Calculated properties

We ran HSE06+D3 on Hg3As2Br2 (space group P-1) and found that its cell volume (Z = 1) is 217.6 Å³.
We ran MACE-MPA-0 (machine-learned potential) on Ti2CoAl (space group P4/mmm) and found that its unit-cell volume (4 atoms) is 57.68 Å³.